Computed values

optPBE-vdW predicts that Sc4AuCuAgCd (R-3m) (2 + 2 superlattice) has a cell volume per atom of 20.0 Å3/atom. r2SCAN+rVV10 predicts that Y4SiTe3 (P2/c) has a cell volume per atom of 28.2 Å3/atom. DFT (r2SCAN) gives CaAs2P (C2/m) a cell volume per atom of 22.4 Å3/atom. DFT-PBEsol predicts that MgCu2SiS2Se2 (Fmm2) has a cell volume per atom of 19.8 Å3/atom.